Calculations on rhombohedral Ti2VCr2N5 (titanium vanadium chromium nitride) in R3m, no. 160 with PBEsol (remark: doubtful) yield an average DOS within approximately ±0.2 eV of the Fermi level of 0.447 states/eV per atom. Calculations on a tetragonal ordered SrZr0.5Ti0.5N2(102) slab in P4/nmm, no. 129 with r2SCAN yield a specific surface energy of 1.2 J/m2. With r2SCAN, we obtain for rhombohedral CrTiN2 (chromium titanium nitride) in R-3m, no. 166 a ΔHf of -1.4 eV atom⁻¹. With r2SCAN with HSE06 band edges, we obtain for Mg(In) in trigonal Sc4In2O9 (scandium indium oxide) in P-3c1, no. 165 (remark: further charges may be stable) a (0/1-) acceptor level above the valence band of 0.96 eV and a (0/1-) acceptor level below the conduction band of 4.47 eV. Calculations on electron carriers in tetragonal AgAsIn2Te2 in I-4m2, no. 119 with r2SCAN with spin–orbit coupling (remark: The undoped crystal's own electrons and holes change the coefficient by 10 μV/K or more up to 10¹⁸ per cm³ at 600 K and up to 10¹⁹ at 900 K, and the second set's often at heavier doping and lower temperature too. Those values hang on the gap, and on giving electrons and holes the same relaxation time. r2SCAN usually makes a gap too narrow. HSE06 gives these bands a gap of 0.34 eV) yield a maximum S²σ/τ at 300 K of 0.52 ×10¹⁰ W/(m K² s), a maximum S²σ/τ at 600 K of 2.7 ×10¹⁰ W/(m K² s) and a maximum S²σ/τ at 900 K of 10 ×10¹⁰ W/(m K² s). Calculations on tetragonal Mn4HgO5 (manganese mercury oxide) in I4/m, no. 87 (opposite spins on successive (001) layers) with HSE06 yield a magnetic moment per atom of 0.0 Bohr magnetons per atom. Calculations on C24H23BrO3 in P1 with r2SCAN+rVV10 shifted to the HSE06 gap yield a 589 nm refractive index for polarization 33° off the c-axis of 1.64, a 589 nm refractive index along an indicatrix axis inclined at 18° to a of 1.82 and a n (λ = 589 nm, E at 40° to b) of 1.98. Calculations on CsAc(SeO4)2 in P-3 with r2SCAN yield a principal EFG component Vzz at the Se site of -5.98 ×10²¹ V/m² and an EFG asymmetry (Se) of 0.00. Calculations on orthorhombic Sr2Ag3 intermetallic in Immm, no. 71 with r2SCAN (remark: metallic, and in good metals electrons carry most of the heat) yield an electronic contribution to the thermal conductivity (WF law, PBEsol, 300 K) of 43 W m-1 K-1, a bulk/shear modulus ratio of 3.12, a longitudinal speed of sound of 3.11 km s⁻¹, a sound velocity vT (shear mode) of 1.48 km s⁻¹, a mean sound velocity vm of 1.66 km s⁻¹, a characteristic Debye temperature Θ of 164 K and a κ_min of 0.37 W m-1 K-1. Calculations on cubic Ni3CoS4 (nickel cobalt sulfide) in P-43m, no. 215 with r2SCAN yield an interband contribution to ε2 at 3 eV of 6.7 and an interband contribution to ε2 at 5 eV of 3.9. Calculations on tetragonal CdCl2F2Rb2 in I4/mmm, no. 139 with r2SCAN+rVV10 yield a ΔHf of -2.4 eV atom⁻¹. Calculations on TiAl(101) on LiYF4(112) (scheelite structure) with r2SCAN+rVV10 (remark: this method failed a lab check: a work of adhesion's change between two substrates) yield a separation work of 0.740 J/m2, an interfacial work of adhesion (bounded above by 2γ of the metal) of 0.743 J/m2 and a Young contact angle θY of 130 degrees.